Computed values

crystal & symmetry & system & functional & remark & result \\
\hline
AuGeSb & F$\bar{4}$3m, cubic & - & r2SCAN meta-GGA & - & V/N 23 Å³ per atom \\
ordered Sn$_{0.5}$Ge$_{0.5}$Se$_{2}$ & P$\bar{4}$2c, tetragonal & temperature: 300 K & r2SCAN+rVV10 & - & median mean free path Λ of thermal energy carriers 21 nm; median v$_{g}$ of heat-carrying phonons 1.5 km s⁻¹; τ$_{median}$ of heat-conducting phonons 13 ps \\
Y$_{4}$IrPd$_{2}$ & R$\bar{3}$m, rhombohedral & - & r2SCAN meta-GGA & - & bare plasma frequency ω$_{pl}$ 3.60 eV; rms band velocity at the Fermi level 5.51 ×10⁵ m/s; ρλ 21.7 ×10⁻¹⁶ Ω m²; ω$_{p}$,min 3.29 eV; maximum plasma frequency 3.75 eV; ρ$_{0λ}$ along the best axis 20.2 ×10⁻¹⁶ Ω m² \\
Fm$\bar{3}$m Au (111)/Fm$\bar{3}$m Cs$_{2}$TeCl$_{6}$ (111) interface & - & - & r2SCAN+rVV10 with HSE06 band edges & this method failed a lab check: a barrier's change between two metals on one substrate & Schottky barrier Φ$_{n}$ 1.39 eV; Schottky barrier Φ$_{p}$ 1.80 eV \\
defect chalcopyrite ZnAl$_{2}$Se$_{4}$ & - & selenium vacancy (V$_\text{Se}$) & r2SCAN with HSE06 band edges & - & photoluminescence linewidth at 300 K for recombination of a conduction-band electron with the defect in charge state +2 0.54 eV \\
La5Fe2B6 & R-3m & - & r2SCAN meta-GGA & - & shear modulus G 53.9 GPa; elastic modulus 124 GPa; Poisson's ratio (μ) 0.15; calculated density 6.38 g cm⁻³; bulk modulus 43.4 GPa; elastic anisotropy index Aᵁ 2.8 \\
Ca$_{2}$C$_{2}$I & P$\bar{1}$, triclinic & - & r2SCAN meta-GGA & - & Ca 3d partial density of states at the Fermi level per eV per Ca atom 0.33; C 2p partial density of states at the Fermi level per eV per C atom 0.23; I 5p partial density of states at the Fermi level per eV per I atom 0.018 \\
Sr$_{2}$MgSbO$_{6}$ & R$\bar{3}$, rhombohedral & - & HSE06 hybrid DFT & - & calculated band gap in one spin channel 5.43 eV \\
MgSnO$_{3}$ & R3c, rhombohedral & - & r2SCAN meta-GGA & - & high-frequency relative permittivity 3.74; ionic dielectric constant 6.83; n 1.93; birefringence magnitude 0.006; normal-incidence reflectance below the band gap 0.101; electronic polarizability α$_{e}$ 6.34 Å³ per formula unit \\
RbK₂UTe₄ & P2/m & - & r2SCAN+rVV10 & - & modulus of the U atomic spin moment with SO coupling 1.56 Bohr magnetons \\
LaRu3Ga2 & P6/mmm & - & r2SCAN with spin–orbit coupling & - & spin magnetization 0.26 T \\
SrCaLaBiO6 & Pc & temperature: 300 & HSE06 hybrid DFT & - & lattice thermal conductivity along the most conductive direction at 300 K from the Boltzmann transport equation with HSE06 2.34 W/(m K); HSE06-BTE average κ$_{lat}$ at 300 K with no isotope scattering 2.27 W/(m K); Γ$_{4ph}$/Γ$_{total}$ of heat-carrying modes (300 K, BTE, HSE06) 16.1 %; Λ$_{50}$ at 300 K (phonon BTE, HSE06) 38.9 nm; 300 K lattice thermal conductivity (LTC) along a from the Peierls–Boltzmann equation using HSE06 2.34 W/(m K); lattice contribution to the thermal conductivity along b at 300 K (Boltzmann transport, HSE06 hybrid functional) 2.29 W/(m K) \\
amorphous Hf74Ga15Nb11 oxide & - & - & r2SCAN+rVV10 & a learned potential made the glass & mass density (ρ) 8.336 g cm⁻³; Young's modulus E 141 GPa; mean cationic coordination number ⟨CN⟩ 6.15; average bond length d$_{avg}$ 2.074 Å; formation energy relative to the pure elements -3.40 eV/atom \\
La$_{5}$Ag$_{2}$Bi & I4/mcm, tetragonal & - & r2SCAN meta-GGA & - & DOS(E$_{F}$) 1.00 per eV per atom \\
γ-MoC & - & temperature: 300 K & r2SCAN meta-GGA & metallic, and in good metals electrons carry most of the heat; the lattice part leaves out scattering by electrons, so may be too high & electronic contribution to the thermal conductivity at 300 K (Wiedemann–Franz law) 87 W/(m K); κ$_{L}$ along a 170 W/(m K); lattice thermal conductivity κ$_{l}$ in the b direction 170 W/(m K); lattice part of the thermal conductivity along c 200 W/(m K) \\
TlMnMoF$_{6}$ & P$\bar{3}$1c, trigonal & - & r2SCAN+U & - & V/N 18 Å³ per atom \\
Sc3Mg & Immm & - & r2SCAN meta-GGA & - & bare plasma frequency ω$_{pl}$ 2.46 eV; rms band velocity at the Fermi level 2.48 ×10⁵ m/s; ρλ 21.5 ×10⁻¹⁶ Ω m²; ω$_{p}$,min 2.10 eV; maximum plasma frequency 2.93 eV; ρ$_{0λ}$ along the best axis 16.1 ×10⁻¹⁶ Ω m² \\
Hf$_{2}$ZrTi$_{3}$Nb$_{3}$Ga$_{3}$ & Cmm2, orthorhombic & - & PET-OMAD-S (machine-learned potential) & - & Voigt–Reuss–Hill shear modulus 25.57 GPa; E$_{Hill}$ 71.45 GPa; maximum zone-centre vibrational frequency of the computational cell 241.0 cm⁻¹; energy relative to the composition-weighted average of HfTiNbGa and ZrTiNbGa in their P4mm forms 0.019 meV per atom; VRH Poisson's ratio 0.397; longitudinal wave velocity of the polycrystalline aggregate 4.188 km s⁻¹ \\
Pb$_{3}$Zr deposited on a-HfO$_{2}$ & - & - & r2SCAN with HSE06 band edges & a learned potential made the glass; doubtful & Schottky barrier Φ$_{p}$ 4.026 eV \\
Rb$_{3}$TcH$_{6}$ & Fm$\bar{3}$m, cubic & - & PET-OMat-S (machine-learned potential) & - & elastic stiffness coefficient c$_{11}$ 43.56 GPa; elastic stiffness coefficient c$_{12}$ 4.82 GPa; elastic stiffness coefficient c$_{44}$ -8.67 GPa \\
Hf$_{2}$N$_{2}$Se & P6$_{3}$/mmc, hexagonal & interstitial nitrogen (N$_\text{i}$), at the defect's most favorable μ limit & r2SCAN with HSE06 band edges & - & defect formation energy at the valence band maximum (q = +1) 4.08 eV; defect formation energy at the valence band maximum (q = 0) 4.66 eV; defect formation energy at the valence band maximum (q = -1) 5.00 eV; defect formation energy at the valence band maximum (q = -2) 6.59 eV; defect formation energy at the valence band maximum (q = -3) 7.19 eV \\
Y$_{4}$Te$_{3}$Se$_{4}$ & C2/m, monoclinic & - & WC & - & calculated energy band gap 1.4 eV \\
MnCo$_{4}$Ga$_{3}$ & Pmmm, orthorhombic & (100) biaxial strain, ε = +0.8% & PBEsol+DMFT & - & calculated energy band gap 0.0 eV \\
Y$_{2}$PdAs$_{2}$ & P6$_{3}$mc, hexagonal & - & r2SCAN meta-GGA & - & Y 4d partial density of states at the Fermi level per eV per Y atom 0.23; Pd 4d partial density of states at the Fermi level per eV per Pd atom 0.062; As 4s partial density of states at the Fermi level per eV per As atom 0.001; As 4p partial density of states at the Fermi level per eV per As atom 0.051 \\